ordered Sr0.75Ba0.25O (#221); HSE06+BSE; refractive index at 589 nm including excitonic effects 2.013
Al5Ga3N8 (C222), +1.5% uniaxial strain along [100], other dimensions held; HSE06+BSE; refractive index at 589 nm including excitonic effects 2.402